Compound; Symmetry; Theory; Remark; Result
In0.4375Al0.5625As0.5625Sb0.4375/In0.875Ga0.125As0.8125Sb0.1875 interface, pseudomorphic on GaSb(001); -; HSE06 + SOC; -; "electron barrier from In0.4375Al0.5625As0.5625Sb0.4375 into In0.875Ga0.125As0.8125Sb0.1875 -0.839 eV; hole barrier from In0.4375Al0.5625As0.5625Sb0.4375 into In0.875Ga0.125As0.8125Sb0.1875 -0.097 eV; calculated energy gap of In0.4375Al0.5625As0.5625Sb0.4375 1.082 eV; calculated energy gap of In0.875Ga0.125As0.8125Sb0.1875 0.147 eV"
triclinic W8Sn8O33; P1; r2SCAN+U; -; "theoretical density 7.31 g/cc; formation energy ΔE_cp relative to the most competing phases 50 meV per atom"
Mn2Pt9Au; P4/mmm; r2SCAN; -; "magnitude of the Mn spin magnetic moment with spin-orbit coupling 4.04 Bohr magnetons; magnitude of the Pt spin magnetic moment with spin-orbit coupling 0.13 Bohr magnetons; total spin moment (SOC included) 9.24 μB per formula unit"
cubic AlRuNbMg; F-43m; r2SCAN; -; "rate of change of the band gap with pressure -5.9 meV/GPa; calculated ∂E_g/∂(ln V) 0.96 eV; calculated volume deformation potential of the minimum direct band gap 1.13 eV; hydrostatic bulk modulus 164 GPa"
monoclinic HfMgK2Se4; P2/m; r2SCAN+rVV10; -; "electron occupation of the 3p subshell per potassium atom 6.0; band center ε_3p − E_VBM of occupied K states -13.58 eV; electron occupation of the 5d subshell per hafnium atom 2.5; electron occupation of the 4p subshell per selenium atom 5.0; band center ε_4p − E_VBM of occupied Se states -1.97 eV"
monoclinic KSbCl6; C2/c; r2SCAN+rVV10; -; band center ε_3p − E_VBM of occupied Cl states -1.29 eV
tetragonal CuBaPS4; I-4; r2SCAN and r2SCAN+rVV10; -; "max. EO coefficient r_ij 15.3 pm/V; maximum n³r 178 pm/V; maximum n³r/ε with ε along the applied field 14.5 pm/V"
NaTaO3; Fd-3m; PBEsol; without LO-TO splitting; highest Γ-point phonon frequency 894 cm⁻¹